## Li2Pb (Fd-3m)
DFT (LDA) results
unit cell volume (24 atoms): 464.8 Å³

## intermetallic MoCu₂Ag (P4/mmm)
MACE-MPA-0 (machine-learned potential) results
volume of the conventional unit cell: 57.58 Å³
number of atoms in the cell: 4

## CoPtCuAl3 (Pmm2)
PET-OMat-S (machine-learned potential) results
volume of the unit cell (6 atoms): 98.05 Å³

## cesium silver calcium hydride (CsAgCaH₄) (I4mm)
PBEsol+D3(BJ) results
cell volume V: 246.0 Å³
number of atoms in the cell: 14
volume per atom: 17.57 Å³

## scandium indium nitride (Sc₂In₃N₅) (R3m)
DFT-HSE06 results
unit cell volume (hexagonal axes): 450.2 Å³
number of formula units Z: 3
volume per atom: 15.01 Å³

## intermetallic Co₃Al₈ (C2/m)
MEAM (force field) results
volume of the unit cell: 299.5 Å³
number of formula units Z: 2

## lutetium yttrium hydride (LuY₂H₆) (P4/nmm)
DFT-r2SCAN results
volume of the conventional unit cell (18 atoms): 202.7 Å³

## tantalum chromium molybdenum carbide (TaCrMoC₃) (P3m1)
MACE-MPA-0 (machine-learned potential) results
unit-cell volume: 60.17 Å³
number of formula units Z: 1
volume per atom: 10.03 Å³